tetragonal La5SbTe4 in I4/mmm, No. 139 by r2SCAN+rVV10 => absorption of a small sphere in water (400 to 700 nm) 15 μm²/μm³, absorption of a small sphere in water (700 to 1350 nm) 22 μm²/μm³
monoclinic ordered SnTe0.25S0.75 in Pm, No. 6, p-type transport by r2SCAN + SOC (remark: The undoped crystal's own electrons and holes change the coefficient by 10 μV/K or more up to 10¹⁸ per cm³ at 600 K and up to 10¹⁹ at 900 K, and the second set's often at heavier doping and lower temperature too. Those values hang on the gap, and on giving electrons and holes the same relaxation time. r2SCAN usually makes a gap too narrow. HSE06 gives these bands a gap of 0.66 eV) => Seebeck coefficient at 300 K (doping 1e+18 per cm³) 480 μV/K, Seebeck coefficient at 300 K (doping 1e+19 per cm³) 280 μV/K, Seebeck coefficient at 300 K (doping 1e+20 per cm³) 85 μV/K
Ni3Cu2Si2 in R-3m by r2SCAN meta-GGA => resistivity times mean free path along worst axis 15.7 ×10⁻¹⁶ Ω m²
Ti2Pt2GaSb in I-42d, (001) surface, ending in half a plane of Pt over Ti2GaSb by r2SCAN meta-GGA => tensile surface stress averaged over directions 1.9 N/m
trigonal TlMgScCl6 in P-31c, No. 163 by r2SCAN+rVV10 shifted to the HSE06 gap => onset of direct absorption at 1 per μm 4.79 eV, calculated onset above band gap 0.26 eV, onset of direct absorption at 10 per μm 4.90 eV, direct absorption at 589 nm 0.00 per μm, efficiency of an ideal solar cell 0.5 μm thick by direct absorption 0.0 %
Sr2RhTaO6 in Fm-3m by r2SCAN meta-GGA => energy above hull 9 meV/atom, cohesive energy 6.14 eV/atom, density 7.33 g/cm³, formation energy with spin-orbit coupling -2.740 eV/atom
Zn2MoO4(TeO3) in P21 by revPBE+D3 (remark: D3 may have made this false) => formation energy -1.5 eV/atom
monoclinic gallium sesquisulfide (010) surface, Ga termination above GaS3 by r2SCAN meta-GGA => outer atoms move out from slab middle (Ga) -0.25 Å
monoclinic Mg2HgTe3 in Cc, No. 9, Mg_Hg, growth conditions giving the lowest defect formation energy by r2SCAN+rVV10 with HSE06 band edges => formation energy with Fermi level at valence band top (charge 0) -0.03 eV
rhombohedral Pt2NiCuAl2 in R3m, No. 160 by r2SCAN meta-GGA => lattice constant a 4.027 Å, lattice constant c 20.63 Å, density 9.739 g/cm³, mean distance to the nearest neighbour 2.473 Å, shortest distance from Al to its first shell of neighbours 2.456 Å, longest distance from Al to its first shell of neighbours 2.544 Å
cubic Zr6Zn23C in Fm-3m, No. 225 by r2SCAN meta-GGA => volume 15 Å³/atom
o-dysprosium manganite, evaluated at temperature T = 600 K by r2SCAN+U => cubic forces at classical thermal displacements percent of harmonic 21, four phonon percent of heat carrying phonons scattering 12, tunnelling percent of conductivity 21